First-principles data

With r2SCAN with spin-orbit coupling, we obtain for trigonal thallium bismuth diselenide [#156] a uniaxial spin fraction at the CB edge (r2SCAN) of 50 %, a r2SCAN spin splitting at the conduction band minimum of 78 meV, a r²SCAN VB-edge uniaxial spin fraction of 50 %, a valence-band-edge spin splitting calculated with r²SCAN of 69 meV and a CBM Rashba splitting parameter calculated with r²SCAN of 1.83 eV Å.